{"compound": "spinel ZnGa2O4", "space_group": "Fd-3m", "method": "r2SCAN meta-GGA", "specific heat capacity at 300 K [kJ/(kg K)]": 0.495}
{"compound": "chalcopyrite ZnGeP2", "space_group": "I-42d", "method": "r2SCAN meta-GGA", "specific heat capacity at 300 K [kJ/(kg K)]": 0.439}